crystal	symmetry	method	MCA constant [MJ/m³]	magnetic anisotropy energy (MAE) [meV per magnetic atom]
HfZr3Fe4	P4/mmm	r²SCAN + SOC	1.17	0.23